Computed values

compound, space group, method, cell volume V [Å³], number of atoms in the cell
CoBi3, P-3m1, r2SCAN+rVV10, 698.4, 24